Simulation summary

r2SCAN gives rhombohedral Co2MgS4 (space group R-3m) a volume of the conventional unit cell (hexagonal axes, Z = 3) of 392.3 Å³.

PET-OMat-S+D3(BJ) (machine-learned potential) predicts that Ga4N3P (space group P-6m2) has a unit cell volume of 142.5 Å³ and a number of formula units Z of 1.

HSE06 gives triclinic MoScO3 (space group P-1) a unit-cell volume of 115.8 Å³, a number of atoms in the cell of 10 and a volume per atom of 11.58 Å³.

rVV10 gives monoclinic Ta2Hf3Se10 (space group C2/m) a volume of the conventional unit cell of 733.5 Å³ and a number of atoms in the cell of 30.